Computed values

Q: What does HISS give for Zn3SeC3 (P-6m2)?
A: The wavenumber of the lowest-lying optical phonon at the Brillouin zone centre (negative if imaginary) is -511.0 1/cm.

Q: What does r2SCAN+rVV10 give for Cu(NO3)2 (P-1)?
A: The band gap pressure coefficient is -50.2 meV/GPa, the calculated band gap volume deformation potential is 1.65 eV, the calculated volume deformation potential of the minimum direct band gap is 1.43 eV, the volume dependence of the magnetic moment, ∂ln m/∂ln V is 0.03 and the modulus of hydrostatic compression is 32.8 GPa.

Task: estimate the r2SCAN result for FeCoGeSi (P21).
Answer: average Bader charge of Fe -0.09 e, average Bader charge of Co -0.26 e, average Bader charge of Ge 0.03 e and average Bader charge of Si 0.31 e

Task: estimate the LDA result for AgLa (Pm-3m) (on the lattice of MgLa).
Answer: electronic density of states near the Fermi level (within about 0.2 eV) 1.100 states/eV per atom and Fermi-surface average of v_F 4.341 10⁵ m/s

Task: estimate the r2SCAN result for the W-Ni-Pt compound W2Ni5Pt5 (C2/m).
Answer: N(E_F) including spin-orbit coupling 0.71 per eV per atom and cohesive energy with SOC 5.46 eV per atom

Q: What does r2SCAN+rVV10 give for cesium gallium sulfide (CsGa3S5) (P21/c)?
A: The centre of gravity of the occupied S 3p states with respect to the top of the valence band is -2.02 eV.

Q: What does r2SCAN give for RaSi5PN9 (Pmn21)?
A: The ΔH_f is -1.20 eV per atom.

Q: What does r2SCAN with HSE06 band edges give for a nitrogen dopant on an oxygen site in potassium disilicate (Cc) (4a site at (0.18, 0.17, 0.32)) (remark: further charges may be stable)?
A: The E(-/0) - E_VBM is 2.44 eV and the E_CBM - E(-/0) is 3.73 eV.

Task: estimate the r2SCAN+SOC result for hole transport in lanthanum dioxymonocyanamide (P-3m1).
Answer: maximum S²σ/τ at room temperature 52 ×10¹⁰ W/(m K² s), maximum S²σ/τ at 600 K 61 ×10¹⁰ W/(m K² s) and maximum S²σ/τ at 900 K 60 ×10¹⁰ W/(m K² s)

Task: estimate the r2SCAN with HSE06 band edges result for S vacancy in Ag2HgGeS4 (Pc) (site 2a at 0.37 0.33 0.27, in the growth that favours it most).
Answer: energy of formation for net charge +2 with the electron chemical potential at the VBM -0.11 eV

Task: estimate the MACE-MPA-0 (machine-learned potential) result for the Cu-Al compound Cu4Al5 (P-1) (remark: without LO-TO splitting).
Answer: highest Γ-point phonon frequency 327 1/cm

Q: What does SevenNet-l3i5+D3(BJ) (machine-learned potential) give for an atomically thin sheet of In3GaTe3Se?
A: The ΔH_f is -0.25 eV per atom.